[PET-OMat-S+D3(BJ) (machine-learned potential)] monoclinic GeC (space group P2/m), 2D sheet, 1 layer: cleavage energy = 0.39 J m-2
[r2SCAN+U] monoclinic K2Mn(SO4)F3 (space group P21/c): shortest S–O bond length = 1.46 Å, shortest Mn–F bond length = 1.82 Å, shortest K–O bond length = 2.68 Å
[r²SCAN] (2 1 0) triclinic LaY17Bi6O36 surface (space group P1) (remark: may be polar): surface energy σ = 1.09 J m-2
[r2SCAN+rVV10] C12H10CuN2O6 (space group Cc): C46 = -0.6 GPa
[r2SCAN with HSE06's shift] Te-In glass (13 at.% In, balance Te): refractive index n at λ = 1550 nm = 4.685
[r²SCAN] tetragonal LaNbGa (space group P4/nmm): imaginary part of the interband dielectric function at 3 eV = 17, imaginary part of the interband dielectric function at 5 eV = 6.2
[r²SCAN] BaRhGe2 (space group Cmcm): C11 = 115 GPa, C12 = 46.9 GPa, C13 = 50.3 GPa, C22 = 137 GPa, C23 = 74.6 GPa, C33 = 110 GPa
[r²SCAN] CaPuTiO6 (space group P-31c): magnitude of ms(Pu) with SOC = 1.85 μ_B, spin contribution to the total magnetic moment with SOC = 1.81 μB per formula unit